{"formula": "GaMn2KO6", "sg": "Cmcm, orthorhombic", "xc": "r2SCAN+U", "heat of formation [eV/atom]": -2.02}